DFT results

Calculations on orthorhombic KNa2P (Pmmn) with HSEsol yield a unit cell volume of 218.6 Å³ and a number of formula units Z of 2.
Calculations on SnPbPBr (P2/m) with LDA yield a unit cell volume of 214.0 Å³, a number of atoms in the cell of 8 and a volume per atom of 26.75 Å³.
With LAK, we obtain for rhombohedral AlBN2 (R3m) a unit cell volume (hexagonal axes) of 197.9 Å³ and a number of atoms in the cell of 24.
Calculations on orthorhombic NaSc(SeO3)2 (Pnma) with r²SCAN+rVV10 yield a unit cell volume (40 atoms) of 560.0 Å³.
Calculations on tetragonal GdSc4Fe5 (P4/m) with r2SCAN yield a unit cell volume of 179.1 Å³ and a number of formula units Z of 1.
With SevenNet-0 (machine-learned potential), we obtain for BaCaSnO4 (Cmc21) a unit cell volume of 439.5 Å³ and a number of atoms in the cell of 28.
Calculations on tetragonal TaAl8 (I4/mmm) with r2SCAN yield a unit cell volume (Z = 2) of 288.4 Å³.
Calculations on Ga5P4As (I-4m2) with WC yield a unit cell volume (20 atoms) of 419.7 Å³.
With r2SCAN, we obtain for rhombohedral Pb4CdS5 (R-3m) a unit cell volume (hexagonal axes) of 758.1 Å³ and a number of formula units Z of 3.
Calculations on orthorhombic CsDyCdTe3 (Cmcm) with r²SCAN+rVV10 yield a unit cell volume of 882.5 Å³, a number of atoms in the cell of 24 and a volume per atom of 36.77 Å³.
Calculations on monoclinic Ba3Ta2Se9 (P21/c) with HSEsol yield a unit cell volume of 1565 Å³ and a number of atoms in the cell of 56.
With r²SCAN+U+rVV10, we obtain for BaV2Cl6 (P-31m) a unit cell volume of 241.3 Å³ and a number of atoms in the cell of 9.
With HSE06, we obtain for cubic MnCo (Pm-3m) (remark: doubtful) a unit cell volume of 28.35 Å³ and a number of atoms in the cell of 2.
Calculations on rhombohedral Ba8La15ScO32 (R-3m) with HSE06 yield a unit cell volume (hexagonal axes, Z = 3) of 3370 Å³.
Calculations on tetragonal CaAuMnSi2 (I-4m2) with HSE03 yield a unit cell volume (10 atoms) of 187.1 Å³.
Calculations on monoclinic PtCoGeSi (P21/m) with r2SCAN yield a unit cell volume of 111.2 Å³ and a number of atoms in the cell of 8.
Calculations on rhombohedral Cd2HfTiO6 (R3) with N12 yield a unit cell volume (hexagonal axes) of 368.8 Å³ and a number of formula units Z of 3.
Calculations on trigonal Cd2(CN2)F2 (P-3m1) with HSE06 yield a unit cell volume of 94.01 Å³ and a number of formula units Z of 1.
Calculations on cubic BeCl2 (I-43m) with r²SCAN0 yield a unit cell volume of 931.3 Å³, a number of formula units Z of 12 and a volume per atom of 25.87 Å³.
With LDA, we obtain for Sr2CuZn (Amm2) a unit cell volume of 211.6 Å³ and a number of formula units Z of 2.
Calculations on monoclinic In4Se2S3 (C2/m) with r²SCAN+rVV10 yield a unit cell volume of 416.0 Å³ and a number of atoms in the cell of 18.
Calculations on orthorhombic Zr4Mn3Fe2Ni2Ru (Amm2) with r2SCAN yield a unit cell volume of 374.2 Å³ and a number of formula units Z of 2.
Calculations on trigonal InGaPSb (P3m1) with BEEF-vdW yield a unit cell volume of 114.5 Å³ and a number of formula units Z of 1.
Calculations on MnPd2Cu (Fm-3m) with PBEsol yield a unit cell volume (16 atoms) of 217.6 Å³.